With r²SCAN, we obtain for Nb2B (I4/mcm) a stiffness matrix element C11 of 451 GPa, a stiffness matrix element C12 of 84.5 GPa, a stiffness matrix element C13 of 153 GPa, a stiffness matrix element C33 of 384 GPa, a stiffness matrix element C44 of 169 GPa and a stiffness matrix element C66 of 155 GPa. Calculations on WCr2Si6 (C222) with r²SCAN yield a stiffness matrix element C44 of 157 GPa, a stiffness matrix element C55 of 166 GPa and a stiffness matrix element C66 of 183 GPa. Calculations on BaSbO(BO3) (Pnma) with r²SCAN yield a stiffness matrix element C11 of 71.3 GPa, a stiffness matrix element C12 of 17.7 GPa, a stiffness matrix element C13 of 36.8 GPa, a stiffness matrix element C22 of 197 GPa, a stiffness matrix element C23 of 23.7 GPa and a stiffness matrix element C33 of 88.4 GPa. With r²SCAN, we obtain for ZrTaMn (Imma) a stiffness matrix element C44 of 75.4 GPa, a stiffness matrix element C55 of 52.3 GPa and a stiffness matrix element C66 of 70.3 GPa. With r²SCAN, we obtain for Sc2TiAs3 (I4/mmm) a stiffness matrix element C11 of 180 GPa, a stiffness matrix element C12 of 80.2 GPa, a stiffness matrix element C13 of 34.9 GPa, a stiffness matrix element C33 of 235 GPa, a stiffness matrix element C44 of 50.9 GPa and a stiffness matrix element C66 of 95.5 GPa. With r2SCAN+U, we obtain for Bi2MnFeO6 (P1) a stiffness matrix element C44 of 66.3 GPa, a stiffness matrix element C55 of 59.2 GPa, a stiffness matrix element C66 of 54.9 GPa, a stiffness matrix element C14 of -23.8 GPa, a stiffness matrix element C15 of -4.7 GPa and a stiffness matrix element C16 of 14.1 GPa. Calculations on ZrTi2Te4 (C2/m) with r2SCAN+rVV10 yield a stiffness matrix element C11 of 107 GPa, a stiffness matrix element C12 of 31.8 GPa, a stiffness matrix element C13 of 27.0 GPa, a stiffness matrix element C22 of 90.8 GPa, a stiffness matrix element C23 of 32.0 GPa and a stiffness matrix element C33 of 125 GPa. Calculations on Ag2PtF6 (R-3) with r2SCAN+rVV10 yield a stiffness matrix element C15 of 8.7 GPa. With r²SCAN, we obtain for Sr2Zn2P3 (C2/m) a stiffness matrix element C11 of 127 GPa, a stiffness matrix element C12 of 27.0 GPa, a stiffness matrix element C13 of 29.9 GPa, a stiffness matrix element C22 of 130 GPa, a stiffness matrix element C23 of 38.3 GPa and a stiffness matrix element C33 of 110 GPa. Calculations on Sc4GaGeN (Cmcm) with r²SCAN yield a stiffness matrix element C11 of 210 GPa, a stiffness matrix element C12 of 43.0 GPa, a stiffness matrix element C13 of 57.5 GPa, a stiffness matrix element C22 of 195 GPa, a stiffness matrix element C23 of 42.7 GPa and a stiffness matrix element C33 of 210 GPa. With r²SCAN, we obtain for Ag5Cu2F12 (C2/m) a stiffness matrix element C46 of 4.9 GPa. With r²SCAN, we obtain for bismuth(III) arsenate (I41/a) a stiffness matrix element C11 of 215 GPa, a stiffness matrix element C12 of 144 GPa, a stiffness matrix element C13 of 100 GPa, a stiffness matrix element C33 of 186 GPa, a stiffness matrix element C44 of 40.3 GPa and a stiffness matrix element C66 of 75.7 GPa. With r²SCAN, we obtain for Ni2AuSe4 (P-1) a stiffness matrix element C11 of 86.1 GPa, a stiffness matrix element C12 of 42.8 GPa, a stiffness matrix element C13 of 33.2 GPa, a stiffness matrix element C22 of 85.6 GPa, a stiffness matrix element C23 of 32.4 GPa and a stiffness matrix element C33 of 70.7 GPa. With r²SCAN, we obtain for wurtz-kesterite copper zinc silicon sulfide a stiffness matrix element C44 of 36.7 GPa, a stiffness matrix element C55 of 34.1 GPa, a stiffness matrix element C66 of 32.3 GPa, a stiffness matrix element C15 of 0.1 GPa, a stiffness matrix element C25 of 0.2 GPa and a stiffness matrix element C35 of -0.2 GPa. With r2SCAN+U, we obtain for Mn3Sn(PO4)4 (Pm) a stiffness matrix element C44 of 28.9 GPa, a stiffness matrix element C55 of 46.2 GPa, a stiffness matrix element C66 of 26.6 GPa, a stiffness matrix element C15 of 1.2 GPa, a stiffness matrix element C25 of -1.6 GPa and a stiffness matrix element C35 of 12.1 GPa. Calculations on ZnInAlSe4 (I-4) with r2SCAN+rVV10 yield a stiffness matrix element C16 of -1.6 GPa. Calculations on AgPtF6 (P-1) with r²SCAN yield a stiffness matrix element C45 of 1.7 GPa, a stiffness matrix element C46 of -4.6 GPa and a stiffness matrix element C56 of 6.8 GPa. With r²SCAN, we obtain for ScMgGaSn (Pmmm) a stiffness matrix element C11 of 139 GPa, a stiffness matrix element C12 of 40.5 GPa, a stiffness matrix element C13 of 50.0 GPa, a stiffness matrix element C22 of 109 GPa, a stiffness matrix element C23 of 39.4 GPa and a stiffness matrix element C33 of 101 GPa. With r²SCAN, we obtain for Ba2Zn3GaAl4 (P-4m2) a stiffness matrix element C11 of 104 GPa, a stiffness matrix element C12 of 17.9 GPa, a stiffness matrix element C13 of 38.7 GPa, a stiffness matrix element C33 of 86.1 GPa, a stiffness matrix element C44 of 44.7 GPa and a stiffness matrix element C66 of 33.5 GPa. Calculations on K3TeO3F3 (R3) with r²SCAN yield a stiffness matrix element C15 of -2.6 GPa. Calculations on ZnScAlS4 (Imma) with r²SCAN yield a stiffness matrix element C44 of 55.6 GPa, a stiffness matrix element C55 of 49.7 GPa and a stiffness matrix element C66 of 25.9 GPa. Calculations on NdPtSi (I41md) with r²SCAN yield a stiffness matrix element C11 of 172 GPa, a stiffness matrix element C12 of 82.2 GPa, a stiffness matrix element C13 of 101 GPa, a stiffness matrix element C33 of 211 GPa, a stiffness matrix element C44 of 38.4 GPa and a stiffness matrix element C66 of 47.1 GPa. Calculations on Y5As4S (Immm) with r²SCAN yield a stiffness matrix element C11 of 159 GPa, a stiffness matrix element C12 of 27.6 GPa, a stiffness matrix element C13 of 65.4 GPa, a stiffness matrix element C22 of 203 GPa, a stiffness matrix element C23 of 27.4 GPa and a stiffness matrix element C33 of 157 GPa. Calculations on Pd2PtSn4 (C2/m) with r²SCAN yield a stiffness matrix element C11 of 213 GPa, a stiffness matrix element C12 of 74.2 GPa, a stiffness matrix element C13 of 62.9 GPa, a stiffness matrix element C22 of 96.7 GPa, a stiffness matrix element C23 of 86.3 GPa and a stiffness matrix element C33 of 142 GPa.